DFT results

| Formula | Symmetry | Case | Theory | Remark | Result |
|---|---|---|---|---|---|
| Cs3TiF7 | P4/mbm, No. 127 | valence-band holes | HSE06 + spin-orbit coupling | - | Seebeck coefficient at 600 K and a carrier concentration of 1e+18 cm⁻³ 836 uV/K; Seebeck coefficient at 600 K and a carrier concentration of 1e+19 cm⁻³ 638 uV/K; Seebeck coefficient at 600 K and a carrier concentration of 1e+20 cm⁻³ 439 uV/K; Seebeck coefficient at 600 K and a carrier concentration of 1e+21 cm⁻³ 238 uV/K |
| MgOs3B4 | Cmcm, No. 63 | conduction electrons | r2SCAN + spin-orbit coupling | The undoped crystal's own electrons and holes change the coefficient by 10 μV/K or more up to 10²¹ per cm³ at 300 K, up to 10²¹ at 600 K and up to 10²¹ at 900 K, and the second set's often at heavier doping and lower temperature too. Those values, of which some even have their sign reversed, hang on the overlap, and on giving electrons and holes the same relaxation time. r2SCAN can close a real gap. HSE06 gives these bands no gap | Seebeck coefficient at 600 K and a carrier concentration of 1e+18 cm⁻³ 0 uV/K; Seebeck coefficient at 600 K and a carrier concentration of 1e+19 cm⁻³ 0 uV/K; Seebeck coefficient at 600 K and a carrier concentration of 1e+21 cm⁻³ 4 uV/K |
| Pb3SnTe4 | Pm-3m, No. 221 | conduction electrons | HSE06 + spin-orbit coupling | - | Seebeck coefficient at 600 K and a carrier concentration of 1e+18 cm⁻³ -40 uV/K; Seebeck coefficient at 600 K and a carrier concentration of 1e+19 cm⁻³ -80 uV/K; Seebeck coefficient at 600 K and a carrier concentration of 1e+20 cm⁻³ -89 uV/K |
| powellite (calcium molybdenum oxide) | - | valence-band holes | HSE06 + spin-orbit coupling | - | Seebeck coefficient at 600 K and a carrier concentration of 1e+18 cm⁻³ 815 uV/K; Seebeck coefficient at 600 K and a carrier concentration of 1e+19 cm⁻³ 616 uV/K; Seebeck coefficient at 600 K and a carrier concentration of 1e+20 cm⁻³ 418 uV/K; Seebeck coefficient at 600 K and a carrier concentration of 1e+21 cm⁻³ 222 uV/K |
| B6P | R-3m | electrons | r2SCAN + spin-orbit coupling | - | Seebeck coefficient at 600 K and a carrier concentration of 1e+18 cm⁻³ -581 uV/K; Seebeck coefficient at 600 K and a carrier concentration of 1e+19 cm⁻³ -384 uV/K; Seebeck coefficient at 600 K and a carrier concentration of 1e+20 cm⁻³ -196 uV/K; Seebeck coefficient at 600 K and a carrier concentration of 1e+21 cm⁻³ -67 uV/K |
| SrY2F8 | C2/m, No. 12 | valence-band holes | HSE06 + spin-orbit coupling | The holes are so heavy that they may hop rather than move in bands, which the calculation assumes | Seebeck coefficient at 600 K and a carrier concentration of 1e+18 cm⁻³ 821 uV/K; Seebeck coefficient at 600 K and a carrier concentration of 1e+19 cm⁻³ 623 uV/K; Seebeck coefficient at 600 K and a carrier concentration of 1e+20 cm⁻³ 424 uV/K; Seebeck coefficient at 600 K and a carrier concentration of 1e+21 cm⁻³ 227 uV/K |
| Ca4MgSi2N6 | Fddd, No. 70 | valence-band holes | r2SCAN + spin-orbit coupling | - | Seebeck coefficient at 600 K and a carrier concentration of 1e+18 cm⁻³ 727 uV/K; Seebeck coefficient at 600 K and a carrier concentration of 1e+19 cm⁻³ 528 uV/K; Seebeck coefficient at 600 K and a carrier concentration of 1e+20 cm⁻³ 330 uV/K; Seebeck coefficient at 600 K and a carrier concentration of 1e+21 cm⁻³ 132 uV/K |
| AgBF4 | Pnma | holes | HSE06 + spin-orbit coupling | The holes are so heavy that they may hop rather than move in bands, which the calculation assumes | Seebeck coefficient at 600 K and a carrier concentration of 1e+18 cm⁻³ 880 uV/K; Seebeck coefficient at 600 K and a carrier concentration of 1e+19 cm⁻³ 682 uV/K; Seebeck coefficient at 600 K and a carrier concentration of 1e+20 cm⁻³ 484 uV/K; Seebeck coefficient at 600 K and a carrier concentration of 1e+21 cm⁻³ 284 uV/K |